Crystal & Symmetry & Functional & Remark & Result \\
\hline
KSbF6 & R-3m, #166 & r²SCAN0 & - & magnetic moment 0.00 μB/formula unit \\
Cs2La2S3 & P-6m2, #187 & r²SCAN+rVV10 & the magnetic order is undecided & magnetic moment 0.57 μB per formula unit \\
Na5Mn5P4N & C2/m, #12 & r²SCAN & - & total spin moment 0.00 μB per formula unit \\
LuTa3O9 & P2_1/m, #11 & r²SCAN & - & net magnetic moment 0.00 μB/formula unit \\
Rb3Mg2PuBr9 & P-3m1, #164 & r²SCAN+rVV10 & - & magnetic moment 6.0 μB/formula unit \\
Au3Ga & Cmce & r²SCAN & - & magnetic moment 0.00 μB/formula unit \\
Ta3V & Pnnm, #58 & r²SCAN & the magnetic order is undecided & total magnetic moment 0.00 μB/formula unit \\
Ni9Bi3As8 & R-3m & r²SCAN & - & net magnetic moment 0.00 μB per formula unit \\
PbMnCl2I2 & P2/m, #10 & HSE & another spin order may be lower & total spin moment 5.00 μB/formula unit \\
ScGeMoO6 & P42nm & r²SCAN+U & - & magnetic moment 0.00 μB per formula unit \\
Mn2O3 & C2/c & r²SCAN+rVV10 & - & net magnetic moment 0.00 μB per formula unit \\
Ti6PdSb & Pm-3 & r²SCAN & - & net magnetic moment 0.00 μB/formula unit \\
Rb2SiF6 & Fm-3m, #225 & r²SCAN & - & net moment 0.00 μB/formula unit \\
Na4Ca2N & P-3m1, #164 & r²SCAN+rVV10 & - & total magnetic moment per formula unit 0.00 μB \\
Fe2Ni4MgHgN2 & I4/mmm & GGA-PBEsol & another spin order may be lower & net moment m per formula unit 3.87 Bohr magnetons \\
K7Nb6SbO21 & R-3m, #166 & r²SCAN & - & net moment per formula unit 0.00 μB \\